HSE06 hybrid DFT gives hexagonal KZnP (space group P6<sub>3</sub>/mmc) a calculated bandgap energy of 1.67 eV.
HSE06 hybrid DFT gives cubic Ba<sub>2</sub>EuMoO<sub>6</sub> (space group Fm-3m) a calculated E<sub>g</sub> (direct) of 0.47 eV.
r2SCAN meta-GGA gives Ba2H3Br (space group P-3m1) an avg. on-site spring constant k of Ba of 79 N/m, an avg. on-site spring constant k of H of 34 N/m and an avg. on-site spring constant k of Br of 34 N/m.
r2SCAN meta-GGA gives ScTaCoRu (space group F-43m) a spontaneous magnetization of 0.20 T and a spin polarisation P(E<sub>F</sub>) of 78 %.
r2SCAN with spin–orbit coupling gives holes in monoclinic Ga<sub>2</sub>TiO<sub>5</sub> (space group P2<sub>1</sub>) a Seebeck coefficient α for a doping density of 1e+18/cm³ at 600 K of 726 μV/K, a Seebeck coefficient α for a doping density of 1e+19/cm³ at 600 K of 528 μV/K, a Seebeck coefficient α for a doping density of 1e+20/cm³ at 600 K of 333 μV/K and a Seebeck coefficient α for a doping density of 1e+21/cm³ at 600 K of 162 μV/K.
r2SCAN meta-GGA predicts that tetragonal BaPd<sub>4</sub>In<sub>6</sub> (space group I-42m) has a Fermi-level density of states of 0.56 per eV per atom.
r2SCAN meta-GGA gives monoclinic Sc<sub>8</sub>Co<sub>2</sub>Sn (space group C2/m) a ħω_p of 1.44 eV, an RMS Fermi velocity of 1.54 ×10⁵ m/s, a ρ<sub>0λ</sub> product of 39.9 ×10⁻¹⁶ Ω m², a lowest free-carrier plasma energy of 1.02 eV, a maximum plasma frequency of 1.76 eV and a product of bulk resistivity and mean free path (ρ<sub>0λ</sub>) along the optimal axis of 27.3 ×10⁻¹⁶ Ω m².
r2SCAN+U gives triclinic CrP<sub>2</sub>O<sub>7</sub> (space group P-1) an E above hull of 76 meV/atom and a mass density of 3.12 g/cm^3.
r2SCAN meta-GGA predicts that Cs4BiB3N6 (space group Im-3m) has a heat of formation of 0.02 eV/atom.
r2SCAN meta-GGA gives SrGa2O4 (space group P21/c) (at 300 K) a median free path ℓ of the phonons that carry heat of 16 nm, a median speed of heat-carrying phonons of 2.4 km/s and a median phonon lifetime (heat-carrying modes) of 6.7 ps.
r2SCAN meta-GGA predicts that tetragonal Nb<sub>2</sub>NiZn (space group P4/mmm) has a color coordinate L* of 77, an a* of 2, a colour coordinate b* of -1 and a CIE 1976 a,b chroma of 2.
r2SCAN meta-GGA gives Cu3GaSe4 (space group I-42m) a G-modulus of 19.9 GPa, a Young's modulus of elasticity of 54.8 GPa, a Poisson's ratio ν of 0.38, a mass density of 5.70 g/cm^3, a bulk modulus under hydrostatic loading of 73.4 GPa and a universal anisotropic index of 1.3.
r2SCAN with spin–orbit coupling gives electrons in tetragonal La<sub>3</sub>Ta<sub>2</sub>N<sub>5</sub>Se<sub>2</sub> (space group I4/mmm) (remark: The undoped crystal's own electrons and holes change the coefficient by 10 μV/K or more up to 10¹⁸ per cm³ at 600 K and up to 10¹⁹ at 900 K, and the second set's often at heavier doping and lower temperature too. Those values hang on the gap, and on giving electrons and holes the same relaxation time. r2SCAN usually makes a gap too narrow. HSE06 gives these bands a gap of 0.72 eV) a maximum power factor per unit relaxation time (PF/τ) at 300 K of 4.5 ×10¹⁰ W/(m K² s), a maximum power factor per unit relaxation time (PF/τ) at 600 K of 11 ×10¹⁰ W/(m K² s) and a maximum power factor per unit relaxation time (PF/τ) at 900 K of 24 ×10¹⁰ W/(m K² s).
r2SCAN meta-GGA predicts that tetragonal NbPd<sub>2</sub>Pt<sub>5</sub> (space group I4/mmm) has a bare intraband plasma frequency ħω_p of 3.66 eV, a lowest principal unscreened plasma frequency of 2.87 eV, a negative of the ratio of the real to the imaginary part of the permittivity at 633 nm of 0.33, a solar absorptance at zero transmittance of 31 %, a daylight transmittance of a 10 nm film of 15 % and a hyperbolic bandwidth of 0.00 eV.
SevenNet-l3i5 (machine-learned potential) gives tetragonal RbKCaH<sub>4</sub> (space group I4mm) a minimum optical phonon frequency ω<sub>min</sub> at the Γ point (imaginary modes negative) of 68.87 cm^-1.
r2SCAN meta-GGA gives rhombohedral Y<sub>4</sub>V<sub>5</sub>Ni<sub>3</sub> (space group R-3m) a maximum local magnetic moment of 2.05 μ_B, a spontaneous magnetization of 0.08 T and an abs((N_↑ − N_↓)/(N_↑ + N_↓)) at E<sub>F</sub> of 14 %.
r2SCAN meta-GGA predicts that tetragonal SrCa<sub>2</sub>Pd<sub>2</sub> (space group P4/mbm) has an atomic volume of 26.8 A^3/atom.
r2SCAN meta-GGA predicts that tetragonal Hf<sub>2</sub>ZrInN (space group P4/mmm) has an elastic stiffness C11 of 283 GPa, an elastic stiffness C12 of 123 GPa, an elastic stiffness C13 of 88.2 GPa, an elastic stiffness C33 of 216 GPa, an elastic stiffness C44 of 37.1 GPa and an elastic stiffness C66 of 88.0 GPa.
r2SCAN meta-GGA predicts that the (010) orthorhombic MgAlF<sub>5</sub> surface (space group Immm) (outermost layer F, subsurface MgAlF<sub>3</sub>) has a surface formation energy of 0.69 J m⁻².
r2SCAN+U predicts that rhombohedral PbFe<sub>3</sub>(PO<sub>4</sub>)(SO<sub>4</sub>)(OH)<sub>6</sub> (space group R3m) (at T = 300 K) has a 50% thermal conductivity accumulation frequency at 100 nm grain size of 82 cm^-1 and a 90% thermal conductivity accumulation frequency at 100 nm grain size of 281 cm^-1.
r2SCAN meta-GGA gives orthorhombic BaAg<sub>6</sub>Au<sub>6</sub> (space group Immm) a ħω_p of 5.12 eV, an RMS Fermi velocity of 8.79 ×10⁵ m/s, a ρ<sub>0λ</sub> product of 17.3 ×10⁻¹⁶ Ω m², a lowest free-carrier plasma energy of 4.86 eV, a maximum plasma frequency of 5.50 eV and a product of bulk resistivity and mean free path (ρ<sub>0λ</sub>) along the optimal axis of 15.4 ×10⁻¹⁶ Ω m².
r2SCAN+rVV10 predicts that Sc2Te3 (space group R-3c) has a compression modulus of 54 GPa.
r2SCAN meta-GGA gives Mg4Ag2Ga3 (space group C2/m) an imaginary part of the interband dielectric function at 0.5 eV of 146, an imaginary part of the interband dielectric function at 0.75 eV of 84, an imaginary part of the interband dielectric function at 1 eV of 56, an imaginary part of the interband dielectric function at 1.25 eV of 41, an imaginary part of the interband dielectric function at 1.5 eV of 33 and an imaginary part of the interband dielectric function at 2 eV of 29.
r2SCAN+U predicts that a random alloy of Ta<sub>2</sub>V<sub>0.75</sub>Fe<sub>0.25</sub>O<sub>6</sub> (space group P4<sub>2</sub>/mnm) has an average magnitude of the local V spin moment (atomic spheres) of 2.15 μ_B and an average magnitude of the local Fe spin moment (atomic spheres) of 3.48 μ_B.